DFT results

Nb2TaVGe2 (Immm) / r²SCAN / volume of the conventional unit cell: 194.7 Å³ / number of atoms in the cell: 12